Calculated properties

Task: estimate the GGA-PBEsol result for Fe3 Ni2 Pt1 (space group Cmmm, #65).
Answer: unit-cell volume (Z = 2) 140.3 Å³ and volume per atom 11.69 Å³